Simulation summary

PBEsol gives hexagonal Mn₂Ge (space group No. 194) (-2% [0001] uniaxial strain) an average volume per atom of 12.0 Å³/atom.

r²SCAN+SOC predicts that the (100) surface of Rh3Pt7 (space group C2/m) (20.6 Å film) (remark: doubtful: it includes the strain energy of another functional's geometry) has a surface formation energy of 2.27 J/m2.

r2SCAN gives C36 Co₂Ta (space group No. 194) a Drude plasma frequency of 2.20 eV, an rms Fermi velocity ⟨v_F²⟩^(1/2) of 1.32 ×10⁵ m/s, a ρ0 × λ of 15.1 ×10⁻¹⁶ Ω m², an ωp,min of 1.99 eV, an ωp,max of 2.30 eV and a ρλ product along the best axis of 14.5 ×10⁻¹⁶ Ω m².

a fit to the RPA's screening (on r²SCAN's bands) gives RaTiO3 (space group P4mm) a range-separation parameter of 1.44 Å⁻¹.

r²SCAN+rVV10 shifted to the HSE06 gap predicts that monoclinic In₂MnBiS₆ (space group No. 11) has a long-wavelength index of refraction of 2.84, a high-frequency dielectric constant of 8.06, a real refractive index (589 nm) of 2.98, a zero-frequency electronic birefringence Δn(0) of 0.235, an optical anisotropy Δn (589 nm) of 0.306 and a direct absorption onset at α = 1 μm⁻¹ of 1.35 eV.

r²SCAN+SOC gives the orthorhombic Nb₂TiSi₆ (001) surface (space group No. 21) (19.7 Å slab) a work function Φ of 3.99 eV.

r²SCAN+rVV10 with HSE06 band edges predicts that the tellurium vacancy (VTe) in monoclinic ZnCdTe₂ (space group No. 8) (2a position with (x, y, z) = (0.31, 0, 0.32)) (remark: further charges may be stable) has a zero-phonon energy for hole capture at a centre of charge +1 of 1.11 eV, an average phonon energy for hole capture in charge state +1 of 9 meV and a classical energy barrier for hole capture by multiphonon emission at charge +1 of 0.01 eV.

HSE06 predicts that monoclinic HfLa₂CaO₆ (space group No. 14) has a high-frequency dielectric constant of 3.99, a real part of the refractive index of 2.00, a birefringence Δn of 0.053, a sub-gap reflectivity R of 0.111 and an αe of 17.3 Å³ per formula unit.

r2SCAN predicts that the interface between Nb₆C₅ and Ga₂AsSb(110) has a specific interfacial energy of 1.45 J/m2.

BEEF-vdW predicts that AgSc2AsSe2 (space group I-4m2) has a bulk elastic modulus of 45 GPa.

r2SCAN gives tetragonal Ti₂SrBaN₄ (space group No. 99) (absolute temperature 600 K) a 50% thermal conductivity accumulation frequency at 100 nm grain size of 105 cm⁻¹ and a 90% thermal conductivity accumulation frequency at 100 nm grain size of 532 cm⁻¹.

r2SCAN gives the orthorhombic Co₃FeGe (001) surface (space group No. 63) (7.9 Å slab) a density of states N(E) averaged over approximately EF ± 0.2 eV of 0.568 states/eV per atom, a spin polarization near the Fermi level of -32.10 % and a max. atomic spin moment ms of 3.204 μ_B.

r2SCAN predicts that tetragonal Zn₂TiZr₃ (space group No. 123) has a distance between the nearest zirconium and zinc atoms of 2.89 angstrom and a distance between the nearest zirconium and titanium atoms of 2.97 angstrom.

r²SCAN + spin-orbit coupling predicts that RbKH2Cl4 (space group I422) has a valence-band spin splitting of 1 meV and a conduction-band spin splitting Δc of 0.00 meV.

r2SCAN gives orthorhombic PdSrCsF₆ (space group No. 74) a distance between the nearest palladium and fluorine atoms of 1.96 angstrom, a distance between the nearest strontium and fluorine atoms of 2.35 angstrom and a distance between the nearest cesium and fluorine atoms of 2.91 angstrom.

r²SCAN+U+rVV10 predicts that triclinic Sn₃Ti₅F₃₀ (space group No. 1) has an average volume per atom of 16.0 Å³/atom.